First-principles data

Li10PbSi2O10 (space group C2/m) by r²SCAN -> average electron effective mass 1.40 mₑ
Ra3Tc2O7 (space group I4/mmm) by r²SCAN -> average electron effective mass 0.37 mₑ